Calculated properties

r2SCAN+rVV10 gives In5Sn2Bi4 (P2/m, no. 10) a cell volume V (Z = 1) of 329.6 Å³. DFT-r2SCAN predicts that CsZn4SnAs2 (P-6m2) has a volume of the unit cell (Z = 1) of 195.1 Å³. HSEsol+SOC gives Sc4Pd4SnPb (P4/m) a volume of the conventional unit cell (Z = 1) of 186.4 Å³. r2SCAN+rVV10 predicts that Bi3SbTe6 (P21/m, no. 11) has a cell volume (Z = 2) of 711.8 Å³.